r²SCAN run on hexagonal Li2Ba2SbBi [P-6m2], (11-20)-oriented surface, 7.4 Å thin film finished: surface electron affinity = 2.93 eV
HSE06 run on monoclinic MoCrSr2O6 [C2/m], (20-1)-oriented surface, top layer a half layer of Cr, then 2 O, from the bulk band edges finished: surface electron affinity = 1.98 eV
r2SCAN+D4 run on monoclinic ZnBeS2 [Cm], (010)-oriented surface, 9.0 Å thin film finished: surface electron affinity = 3.27 eV
PBEsol run on tetragonal ZrMgN2 [I41/amd], (110)-oriented surface, 4.7 Å thin film finished: surface electron affinity = 3.59 eV
HSE06 run on chalcopyrite GaAgSe2, (101)-oriented surface, top layer Ag, then Se, from the bulk band edges finished: surface electron affinity = 4.40 eV
r²SCAN run on Ruddlesden–Popper TiPrNaO4, (101)-oriented surface, top layer O (out of TiO), then Ti (out of TiO) and 2 O, from the bulk band edges (remark: 4f levels left out) finished: surface electron affinity = 2.46 eV
HISS run on InAlSe2 [P-1], (100) surface, 14.8 Å film finished: surface electron affinity = 3.72 eV
r2SCAN+rVV10 run on ZnGaAlTe4 [I-4], (001) surface, ending in half a plane of Ga over 2 Te, from the bulk band edges finished: surface electron affinity = 3.73 eV
HSE06 run on C7H8BNO2 [P212121], (011) surface, ending in H (out of CH2) over 2 H (out of CH3O), CH, CH, CHO (out of CH3O), 2 H, HO, C, C, CH (out of CH2) and CHB, from the bulk band edges finished: surface electron affinity = 1.88 eV
HSE06 run on triclinic C8H7CoN3O2S2 [P-1], (011)-oriented surface, top layer S, then C, from the bulk band edges finished: surface electron affinity = 3.15 eV
HSE06 run on monoclinic Cs3HSe2O8 [P21/m], (100)-oriented surface, top layer 2 Cs, then 2 O, from the bulk band edges finished: surface electron affinity = 0.98 eV
HSE06 run on monoclinic Zn6Ba3Si4TeO20 [C2/m], (110)-oriented surface, top layer O, then Zn (out of ZnO) and O, from the bulk band edges finished: surface electron affinity = 2.53 eV
HSE06 run on monoclinic double perovskite NbScSr2O6, (001)-oriented surface, top layer 2 O, then ScNb, from the bulk band edges finished: surface electron affinity = 2.24 eV
PBEsol run on As5P, sheet, both in-plane lattice constants changed by +1.5% (remark: doubtful: the k-points may have missed a band edge, or a crossing of bands) finished: electron affinity = 3.87 eV
r2SCAN+D3(BJ) run on rhombohedral ThOI2 [R3m], sheet, 1 ML finished: surface electron affinity = 4.09 eV
r2SCAN+rVV10 run on Sn2Se3 [Pnma], (101) surface, ending in Sn over half a plane of Se and Se, from the bulk band edges finished: surface electron affinity = 4.44 eV
HSE06 run on monoclinic VAgOF4 [P21/c], (100)-oriented surface, top layer F, then AgO, from the bulk band edges finished: surface electron affinity = 4.70 eV
r2SCAN+D3(BJ)-ATM run on hexagonal Ca3SeC3 [P-6m2], (11-20)-oriented surface, 6.1 Å thin film finished: surface electron affinity = 2.68 eV
HSE06 run on monoclinic AsSe2 [C2/m], (001)-oriented surface, top layer Se, then Se and As, from the bulk band edges finished: surface electron affinity = 4.24 eV
r2SCAN+rVV10 run on monoclinic PbS3 [P21/m], (102)-oriented surface, top layer Pb (out of PbS), then S (out of PbS) and S, from the bulk band edges finished: surface electron affinity = 4.12 eV
r2SCAN+rVV10 run on monoclinic SnCdAg2Te3S [Cm], (11-1)-oriented surface, top layer Te, then Sn, from the bulk band edges finished: surface electron affinity = 4.85 eV
HSE06 run on cubic SnRb2Cl6 [Fm-3m], (111)-oriented surface, top layer RbCl3, then Sn, from the bulk band edges finished: surface electron affinity = 3.95 eV
HSE06 run on YHSe2, neutral V_Y defect in a sheet, cell size N_atoms = 32 (remark: doubtful) finished: electron affinity = 4.89 eV
HSE06 run on TiVF6 [Fm-3m], (210) surface, ending in F (out of TiVF4) over half a plane of F, TiVF3 (out of TiVF4) and 2 F, from the bulk band edges finished: surface electron affinity = 4.50 eV
HSE06 run on tetragonal VCuAg2Te4 [P-42m], (001)-oriented surface, top layer a half layer of Cu, then 2 Te, from the bulk band edges finished: surface electron affinity = 3.52 eV
r²SCAN run on Ga3Al2P3S3 [Pmm2], (010) surface, ending in GaP over GaP and GaP, from the bulk band edges finished: surface electron affinity = 3.34 eV
r2SCAN+rVV10 run on orthorhombic ZnCd2Te2Se [Cmc21], (110)-oriented surface, top layer ZnSe, then CdTe, from the bulk band edges finished: surface electron affinity = 4.24 eV
r²SCAN run on hexagonal Ba3BO3As [P63/mmc], (11-24)-oriented surface, top layer BaO, then BaBOAs, from the bulk band edges finished: surface electron affinity = 0.88 eV
rev-vdW-DF2 run on orthorhombic SnRbCl3 [Amm2], (010)-oriented surface, 19.0 Å thin film (remark: doubtful: the cells may differ in a second way, such as a distortion that only some of them made, so their differences needn't come from the stated change) finished: surface electron affinity = 3.27 eV
r²SCAN run on monoclinic Y3LaS6 [P21/m], (001)-oriented surface, top layer S, then YS, from the bulk band edges finished: surface electron affinity = 3.79 eV
r2SCAN+rVV10 run on tetragonal PbF4 [I4/mmm], (001)-oriented surface, top layer F, then PbF2, from the bulk band edges finished: surface electron affinity = 8.60 eV
r²SCAN run on orthorhombic SnMgN2 [Pna21], (100)-oriented surface, top layer SnMgN2, then SnMgN2, from the bulk band edges finished: surface electron affinity = 3.97 eV